First-principles data

Within r2SCAN shifted to the HSE06 gap, platinum tetrafluoride (PtF₄) (P2₁2₁2₁, No. 19) is found to have a refractive index at long wavelengths of 1.91, an electronic permittivity of 3.67, a refractive index at 589 nm of 1.98, a birefringence at long wavelengths of 0.073, a birefringence at 589 nm of 0.090 and a Abbe number of 15. potassium iron(III) sulfate (KFe(SO₄)₂) (P-3, No. 147) was studied in r2SCAN+U shifted to the HSE06 gap, where its refractive index at long wavelengths equals 1.69, its electronic permittivity equals 2.85, its refractive index at 589 nm equals 1.73, its birefringence at long wavelengths equals 0.010, its birefringence at 589 nm equals 0.010 and its Abbe number equals 20. In the lab, KFe(SO4)2 (yavapaiite, C2/m) shows a refractive index of 1.593 (at 589 nm, least principal value). KVSe₂ (R-3m, No. 166) was studied in r2SCAN shifted to the HSE06 gap, where its refractive index at long wavelengths equals 2.58, its electronic permittivity equals 6.67, its refractive index at 589 nm equals 2.82, its birefringence at long wavelengths equals 0.359, its birefringence at 589 nm equals 0.621 and its onset of direct absorption at 1 per μm equals 1.74 eV. Within r2SCAN shifted to the HSE06 gap, lithium hexafluorogallate (Li₃GaF₆) (Pna2₁, No. 33) is found to have a refractive index at long wavelengths of 1.41, an electronic permittivity of 1.98, a refractive index at 589 nm of 1.41, a birefringence at long wavelengths of 0.011, a birefringence at 589 nm of 0.012 and a Abbe number of 120. Within r2SCAN shifted to the HSE06 gap, CaHg₄F₁₀ (I4/m, No. 87) is found to have a refractive index at long wavelengths of 1.70, an electronic permittivity of 2.91, a refractive index at 589 nm of 1.73, a birefringence at long wavelengths of 0.000, a birefringence at 589 nm of 0.000 and a Abbe number of 36. Rb3Y3NpO8 (R-3m) was studied in r2SCAN shifted to the HSE06 gap, where its refractive index at long wavelengths equals 1.78, its electronic permittivity equals 3.16, its refractive index at 589 nm equals 1.80, its birefringence at long wavelengths equals 0.092, its birefringence at 589 nm equals 0.099 and its Abbe number equals 39. CoICl (Pna21) was studied in r2SCAN+U+rVV10 shifted to the HSE06 gap, where its refractive index at long wavelengths equals 1.96, its electronic permittivity equals 3.83, its refractive index at 589 nm equals 2.04, its birefringence at long wavelengths equals 0.075, its birefringence at 589 nm equals 0.094 and its Abbe number equals 14. CaIn2Se4 (Cccm) was studied in r2SCAN+rVV10 shifted to the HSE06 gap, where its refractive index at long wavelengths equals 2.61, its electronic permittivity equals 6.84, its refractive index at 589 nm equals 2.86, its birefringence at long wavelengths equals 0.265, its birefringence at 589 nm equals 0.341 and its onset of direct absorption at 1 per μm equals 2.70 eV. Within r2SCAN+rVV10 shifted to the HSE06 gap, Na₃SrEu₂Bi₃ (Amm2, No. 38) is found to have a refractive index at long wavelengths of 3.13, an electronic permittivity of 9.77, a refractive index at 589 nm of 3.49, a birefringence at long wavelengths of 0.084, a birefringence at 589 nm of 0.140 and an onset of direct absorption at 1 per μm of 0.86 eV. Rb₂KUBr₈ (P2/m, No. 10) was studied in r2SCAN+U shifted to the HSE06 gap, where its refractive index at long wavelengths equals 1.76, its electronic permittivity equals 3.09, its refractive index at 589 nm equals 1.63, its birefringence at long wavelengths equals 0.072, its birefringence at 589 nm equals 0.172 and its onset of direct absorption at 1 per μm equals 1.30 eV. Na₂YIO₆ (P2₁/c, No. 14) was studied in r2SCAN shifted to the HSE06 gap, where its refractive index at long wavelengths equals 1.79, its electronic permittivity equals 3.19, its refractive index at 589 nm equals 1.81, its birefringence at long wavelengths equals 0.002, its birefringence at 589 nm equals 0.002 and its Abbe number equals 45. Within r2SCAN shifted to the HSE06 gap, La₂CuScS₅ (Cmc2₁, No. 36) is found to have a refractive index at long wavelengths of 2.87, an electronic permittivity of 8.21, a refractive index at 589 nm of 2.89, a birefringence at long wavelengths of 0.053, a birefringence at 589 nm of 0.271 and an onset of direct absorption at 1 per μm of 1.30 eV. Within r2SCAN+U shifted to the HSE06 gap, MnSnMoO₆ (P4₂nm, No. 102) is found to have a refractive index at long wavelengths of 2.51, an electronic permittivity of 6.28, a refractive index at 589 nm of 2.99, a birefringence at long wavelengths of 0.022, a birefringence at 589 nm of 0.108 and an onset of direct absorption at 1 per μm of 1.81 eV. Within r2SCAN+rVV10 shifted to the HSE06 gap, C₁₅H₁₇N₃O₄ (P-1, No. 2) is found to have a refractive index at long wavelengths of 1.77, an electronic permittivity of 3.12, a refractive index at 589 nm of 1.83, a birefringence at long wavelengths of 0.491, a birefringence at 589 nm of 0.586 and a Abbe number of 15. GeAsTe₃ (P-31m, No. 162) was studied in r2SCAN+rVV10 shifted to the HSE06 gap, where its refractive index at long wavelengths equals 4.51, its electronic permittivity equals 20.3, its refractive index at 589 nm equals 5.01, its birefringence at long wavelengths equals 0.588, its birefringence at 589 nm equals 0.287 and its onset of direct absorption at 1 per μm equals 1.07 eV. Within r2SCAN shifted to the HSE06 gap, La₃SmN₄ (P2/c, No. 13) is found to have a refractive index at long wavelengths of 3.22, an electronic permittivity of 10.4, a refractive index at 589 nm of 2.69, a birefringence at long wavelengths of 0.033, a birefringence at 589 nm of 0.062 and an onset of direct absorption at 1 per μm of 0.88 eV. Within r2SCAN+U shifted to the HSE06 gap, Sr₃PbNiO₆ (R-3c, No. 167) is found to have a refractive index at long wavelengths of 2.08, an electronic permittivity of 4.31, a refractive index at 589 nm of 2.17, a birefringence at long wavelengths of 0.157, a birefringence at 589 nm of 0.178 and an onset of direct absorption at 1 per μm of 2.87 eV. Rb₃La₂BiSe₆ (C2/m, No. 12) was studied in r2SCAN+rVV10 shifted to the HSE06 gap, where its refractive index at long wavelengths equals 2.42, its electronic permittivity equals 5.86, its refractive index at 589 nm equals 2.62, its birefringence at long wavelengths equals 0.164, its birefringence at 589 nm equals 0.230 and its Abbe number equals 9.0. Within r2SCAN+rVV10 shifted to the HSE06 gap, Ba₂BiInSe₅ (Cmc2₁, No. 36) is found to have a refractive index at long wavelengths of 2.73, an electronic permittivity of 7.45, a refractive index at 589 nm of 3.09, a birefringence at long wavelengths of 0.156, a birefringence at 589 nm of 0.210 and an onset of direct absorption at 1 per μm of 2.21 eV. Within r2SCAN shifted to the HSE06 gap, Cs₃SbF₈ (P6₃mc, No. 186) is found to have a refractive index at long wavelengths of 1.49, an electronic permittivity of 2.23, a refractive index at 589 nm of 1.50, a birefringence at long wavelengths of 0.003, a birefringence at 589 nm of 0.003 and a Abbe number of 78. Within r2SCAN shifted to the HSE06 gap, LiSr₃BiO₆ (C2/c, No. 15) is found to have a refractive index at long wavelengths of 1.90, an electronic permittivity of 3.60, a refractive index at 589 nm of 1.94, a birefringence at long wavelengths of 0.010, a birefringence at 589 nm of 0.012 and a Abbe number of 28. BaAl₄O₇ (Pmn2₁, No. 31) was studied in r2SCAN shifted to the HSE06 gap, where its refractive index at long wavelengths equals 1.64, its electronic permittivity equals 2.69, its refractive index at 589 nm equals 1.65, its birefringence at long wavelengths equals 0.005, its birefringence at 589 nm equals 0.006 and its Abbe number equals 60. Within r2SCAN+rVV10 shifted to the HSE06 gap, C26H18Cl6N2O2 (P-1) is found to have a refractive index at long wavelengths of 1.92, an electronic permittivity of 3.67, a refractive index at 589 nm of 2.11, a birefringence at long wavelengths of 0.650, a birefringence at 589 nm of 1.042 and an onset of direct absorption at 1 per μm of 2.77 eV. Li₂NiMn₂O₆ (Cmce, No. 64) was studied in r2SCAN+U shifted to the HSE06 gap, where its refractive index at long wavelengths equals 2.21, its electronic permittivity equals 4.89, its refractive index at 589 nm equals 2.32, its birefringence at long wavelengths equals 0.266, its birefringence at 589 nm equals 0.314 and its Abbe number equals 14.